Computed values

| Formula | Symmetry | Functional | Result |
|---|---|---|---|
| C5H8FNO2 | P212121 | r2SCAN+rVV10 | nearest neighbours (H–N) 1.04 Å; nearest neighbours (C–H) 1.09 Å; nearest neighbours (C–O) 1.24 Å; nearest neighbours (C–F) 1.43 Å |
| AgAlSe2 | P3m1 | DFT-r2SCAN | nearest neighbours (Al–Se) 2.52 Å; nearest neighbours (Ag–Se) 2.54 Å |
| tetragonal Ni4SrSi2 | I4/mcm, #140 | DFT-r2SCAN | nearest neighbours (Ni–Ni) 2.32 Å; nearest neighbours (Ni–Si) 2.40 Å; nearest neighbours (Sr–Ni) 2.92 Å |
| tetragonal Sn4MoHf | I4/mcm, #140 | DFT-r2SCAN | nearest neighbours (Hf–Mo) 2.85 Å; nearest neighbours (Mo–Sn) 2.91 Å |